* FeCo4Ni7 (space group P-1): DFT (r2SCAN) E_hull 31 meV per atom, atomization energy per atom 4.71 eV atom⁻¹, N(EF) 0.79 per eV per atom, band-structure Sommerfeld coefficient γ_band 22.3 mJ/(mol K²), density 9.09 g/cm^3
* Ca3Rh (space group P63/m): DFT (r2SCAN) E_hull 26 meV per atom, atomization energy per atom 3.20 eV atom⁻¹, N(EF) 0.41 per eV per atom, band-structure Sommerfeld coefficient γ_band 3.84 mJ/(mol K²), density 3.08 g/cm^3